According to r²SCAN+rVV10, Pm3̄m ZrRu (100) deposited on Fd3̄m LiGa (100) has a work of separation of 3.30 J/m², a shortest film–substrate distance of 2.48 Å and a Φ(ZrRu) − Φ(LiGa) of 0.27 eV.
According to r²SCAN+rVV10, Fm-3m Co(100) on Fd-3m MgSc2S4(100) (remark: this method failed a lab check: work of separation) has a work of separation of 1.41 J/m².